[DFT-r2SCAN] Ba3MgAu3 [C2/m, monoclinic]: unit cell volume = 900.5 Å³, number of formula units Z = 4
[DFT-PBEsol] Zr3NbGa2C2 [P-6m2, hexagonal]: unit cell volume = 254.7 Å³, number of atoms in the cell = 16
[DFT-HSE06] MgHfZnGa [Pmmm]: unit cell volume (Z = 1) = 70.51 Å³
[PET-OMat-S (machine-learned potential)] body-centered tetragonal In: unit cell volume (2 atoms) = 55.02 Å³
[DFT-r2SCAN] CuCrTeO6 [P4_2nm, tetragonal]: unit cell volume = 185.4 Å³, number of formula units Z = 2
[DFT-PBEsol] Cs2NaAsBr6 [Fm-3m]: unit cell volume = 1334 Å³, number of formula units Z = 4
[DFT-r2SCAN] FrNiH [Cmcm, orthorhombic]: unit cell volume (12 atoms) = 292.3 Å³, volume per atom = 24.36 Å³
[r2SCAN+D3(BJ)] Ca2HgO3 [Immm]: unit cell volume (12 atoms) = 165.0 Å³
[DFT-HSE06] CaAl2O4 [Fd-3m, cubic]: unit cell volume = 600.9 Å³, number of atoms in the cell = 56
[DFT-r2SCAN] Pd3Te2 [R32]: unit cell volume (hexagonal axes, Z = 3) = 323.1 Å³
[DFT-PBE] W2Al [P-3m1, trigonal]: unit cell volume (3 atoms) = 47.19 Å³
[DFT (LDA)] TiV2N [P4/nmm, tetragonal]: unit cell volume = 88.82 Å³, number of formula units Z = 2, volume per atom = 11.10 Å³